DFT results

formula	theory	remark	result
Fm-3m CaS(100) grown on F-43m InAs(100)	r²SCAN+rVV10	-	interface separation energy 0.46 J m-2; shortest interatomic distance across the interface 2.70 Å; interface dipole potential step ΔV -0.94 eV
Fd-3m Ti2C(111) grown on P63/mmc Ti2AlN(0001)	r²SCAN+rVV10	-	interface separation energy 6.07 J m-2; shortest interatomic distance across the interface 2.12 Å; ΔΦ (film relative to the substrate) 0.33 eV
Amm2 KNbO3(100) grown on Pm-3m BaSnO3(100)	r²SCAN+rVV10	-	interface separation energy 1.18 J m-2; shortest interatomic distance across the interface 2.07 Å; interface dipole potential step ΔV -2.23 eV
P-4m2 HgCdTe2(100) [zincblende (110)] grown on Cc Cu2GeSe3(010)	r²SCAN+rVV10	-	interface separation energy 0.318 J m-2; shortest interatomic distance across the interface 2.64 Å; interface dipole potential step ΔV -0.506 eV
Cmcm ZrSi(111) on P6/mmm MgB2(10-11)	r²SCAN+rVV10	-	interface separation energy 2.19 J m-2; shortest interatomic distance across the interface 2.03 Å; ΔΦ (film relative to the substrate) 0.597 eV
Fm-3m K2SnCl6(100) grown on P42/mnm SnO2(100), coincidence cell 2	r²SCAN+rVV10	-	interface separation energy 0.321 J m-2; shortest interatomic distance across the interface 2.54 Å; interface dipole potential step ΔV -1.71 eV
P4mm PbTiO3(100) grown on R-3m RbLuSe2(11-20)	r²SCAN+rVV10	-	interface separation energy 0.93 J m-2; shortest interatomic distance across the interface 2.12 Å; interface dipole potential step ΔV -0.22 eV
I-42d ZnGeAs2(110) grown on I-42d ZnSiAs2(110)	r²SCAN+rVV10	-	interface separation work (W_sep) 1.77 J m-2; shortest interatomic distance across the interface 2.36 Å; interfacial dipole shift 0.00 eV
P63/mmc BN(0001) on Pnma GeS(100)	r²SCAN+rVV10	-	interface separation energy 0.35 J m-2; shortest interatomic distance across the interface 3.36 Å; interface dipole potential step ΔV -0.28 eV
I41/amd Sn(110) on Pm-3m ZrRu(100), fit 2	r²SCAN+rVV10	-	interface separation energy 3.77 J m-2; shortest interatomic distance across the interface 2.77 Å; ΔΦ (film relative to the substrate) 0.434 eV
P4/mmm TiAl(001) grown on I41/amd HfSiO4(100)	r²SCAN+rVV10	this method failed a lab check: work of separation	interface separation energy 2.12 J m-2
F-43m YNiSb(110) grown on I-42d CuGaS2(110)	r²SCAN+rVV10	-	interface separation energy 1.41 J m-2; shortest interatomic distance across the interface 2.26 Å; interface dipole potential step ΔV -1.39 eV
Pnma SrCO3(001) grown on Fdd2 Ba3P4(010)	r²SCAN+rVV10	-	interface separation energy 0.53 J m-2; shortest interatomic distance across the interface 2.63 Å; interface dipole potential step ΔV -1.61 eV
Fm-3m GeTe(100) on F-43m ScPdSb(100)	r²SCAN+rVV10	-	interface separation energy 1.21 J m-2; shortest interatomic distance across the interface 2.53 Å; interface dipole potential step ΔV 0.29 eV
Ru(0001) on BaO(110) (rock salt structure)	r²SCAN+rVV10	this method failed a lab check: a work of adhesion's change between two substrates	work of interfacial separation per unit area 1.22 J m-2; effective work of adhesion min(W_sep, 2γ_metal) 1.22 J m-2; contact angle θ 129 deg
P3121 BeF2(10-11) grown on Fm-3m CsF(100)	r²SCAN+rVV10	-	interface separation energy 0.628 J m-2; shortest interatomic distance across the interface 1.48 Å
F-43m ZnSe(110) on P-4m2 HgCdTe2(100) [zincblende (110)]	r²SCAN+rVV10	-	interface separation energy 0.165 J m-2; shortest interatomic distance across the interface 2.73 Å; interface dipole potential step ΔV 0.281 eV
P4/nmm TaMoN(001) grown on I-4 ZnAl2Te4(100)	r²SCAN+rVV10	this method failed a lab check: work of separation	interface separation energy 0.648 J m-2
F-43m CuBr(110) on F-43m ZnS(110)	r²SCAN+rVV10	-	interface separation energy 0.853 J m-2; shortest interatomic distance across the interface 2.17 Å; interface dipole potential step ΔV -0.151 eV
F-43m ZnTe(110) grown on I-42d AgAlTe2(110), coincidence cell 2	r²SCAN+rVV10	-	interface separation work (W_sep) 0.17 J m-2; shortest interatomic distance across the interface 2.63 Å; interfacial dipole shift -0.22 eV
Fe(110) bonded to thortveitite-structured Y2Si2O7(111)	r²SCAN+rVV10	the interface didn't stay intact; this method failed a lab check: a work of adhesion's change between two substrates	work of interfacial separation per unit area 1.64 J m-2; effective work of adhesion min(W_sep, 2γ_metal) 1.64 J m-2; contact angle θ 115 deg
Fm-3m LiCl(100) grown on P42/mnm SnO2(100)	r²SCAN+rVV10	-	interface separation energy 0.459 J m-2; shortest interatomic distance across the interface 1.84 Å; interface dipole potential step ΔV -0.895 eV
P6/mmm YB2(10-11) grown on P-3m1 La2O3(0001)	r²SCAN+rVV10	this method failed a lab check: work of separation	interface separation energy 1.35 J m-2
Pmmn Ag3Sn(001) grown on I4/mmm TaNi2(001)	r²SCAN+rVV10	-	interface separation energy 3.14 J m-2; shortest interatomic distance across the interface 2.56 Å; ΔΦ (film relative to the substrate) -0.833 eV
P3121 BaZnO2(0001) grown on R-3m Ba3Nb2O8(0001)	r²SCAN+rVV10	-	interface separation energy 1.52 J m-2; shortest interatomic distance across the interface 2.07 Å; interface dipole potential step ΔV 2.28 eV
P-3m1 Co2AlSi2(0001) grown on Fm-3m CdO(100)	r²SCAN+rVV10	this method failed a lab check: work of separation	interface separation energy 1.89 J m-2
P-6m2 WN(10-10) grown on Fm-3m Au(100), coincidence cell 3	r²SCAN+rVV10	-	interface separation energy 1.16 J m-2; shortest interatomic distance across the interface 2.96 Å; ΔΦ (film relative to the substrate) -0.0820 eV
P3221 CaIr2P2(10-10) grown on P42/mnm SnO2(110)	r²SCAN+rVV10	-	interface separation energy 1.77 J m-2; shortest interatomic distance across the interface 2.21 Å; interface dipole potential step ΔV -2.43 eV
Pna21 CdP2(100) grown on Fm-3m SrTe(100)	r²SCAN+rVV10	-	interface separation energy 0.48 J m-2; shortest interatomic distance across the interface 2.99 Å; interface dipole potential step ΔV 0.72 eV
Cmcm CrB(021) grown on P63/mmc K3P(0001)	r²SCAN+rVV10	this method failed a lab check: work of separation	interface separation energy 1.78 J m-2
Fm-3m CaSe(100) grown on P-3m1 SrZn2P2(0001)	r²SCAN+rVV10	-	interface separation energy 0.57 J m-2; shortest interatomic distance across the interface 2.67 Å; interface dipole potential step ΔV -0.93 eV
Y(0001) bonded to α-MoB-structured MoB(110)	r²SCAN+rVV10	-	work of interfacial separation per unit area 3.42 J m-2; effective work of adhesion min(W_sep, 2γ_metal) 2.42 J m-2; contact angle θ 0 deg; interfacial distance 1.98 Å